Computed values

At the r2SCAN meta-GGA level, GaB2NAs2 [P3m1] shows a polycrystalline shear modulus in the Voigt-Reuss-Hill approximation of 117.5 GPa, a Hill-averaged Young's modulus of 277.8 GPa, an elastic constant C11 of 326.2 GPa, an elastic constant C12 of 59.93 GPa and an elastic constant C13 of 45.45 GPa.